| Crystal | Symmetry | Case | Method | Share of the lattice thermal conductivity that is tunnelling between modes at 300 K by the Boltzmann equation in a learned potential [%] | Share of the heat-carrying phonons' scattering that is by four-phonon collisions at 300 K by the Boltzmann equation in a learned potential [%] | Free path beyond which half of the heat is carried at 300 K by the Boltzmann equation in a learned potential [nm] | Lattice thermal conductivity along a at 300 K by the Boltzmann equation in a learned potential [W/(m K)] | Lattice thermal conductivity along b at 300 K by the Boltzmann equation in a learned potential [W/(m K)] | Lattice thermal conductivity along c at 300 K by the Boltzmann equation in a learned potential [W/(m K)] |
|---|---|---|---|---|---|---|---|---|---|
| hexagonal BaNiO3 | P63/mmc, no. 194 | temperature: 300, grain: 50 | Boltzmann equation in PET-MAD, on a structure that the potential relaxed and DFT didn't | 1.00 | 11.0 | 29.4 | 3.50 | 3.50 | 46.64 |
| silver beryllium sulfide Ag<sub>2</sub>Be<sub>9</sub>S<sub>10</sub> | P-4m2, no. 115 | temperature: 300 | Boltzmann equation in PET-MAD, on a structure that the potential relaxed and DFT didn't | 7.19 | 9.4 | 11.7 | 10.31 | 10.31 | 1.66 |